First-principles data

PbTiO3 (C2/m)
functional: r²SCAN+rVV10
calculated band gap of the monolayer: 3.39 eV
calculated smallest direct gap of the isolated layer: 3.41 eV
calculated monolayer band gap with spin-orbit coupling: 3.19 eV

Fe3F8·2H2O (P-1)
functional: r²SCAN+U
paramagnetic Curie–Weiss temperature: -382 K
lab value: Fe3F8(H2O)2 (C2/m): Curie-Weiss temperature = -240 K (magnetic susceptibility)

C$_{16}$H$_{28}$CuN$_4$O$_{14}$ (P-1)
functional: r²SCAN+rVV10 shifted to the HSE06 gap
n$_∞$: 1.63
ion-clamped dielectric constant: 2.67
n(589 nm): 1.66
long-wavelength Δn: 0.240
birefringence at 589 nm: 0.256
Abbe number: 43

Sr$_2$MgTeO$_6$ (C2/m), Mg$_{Te}$
functional: r²SCAN with HSE06 band edges
remark: further charges may be stable
(2-/1-) thermodynamic transition level above the valence band edge: 1.93 eV
(2-/1-) thermodynamic transition level below the conduction band edge: 2.66 eV
(4-/3-) thermodynamic transition level above the valence band edge: 2.85 eV
(4-/3-) thermodynamic transition level below the conduction band edge: 1.74 eV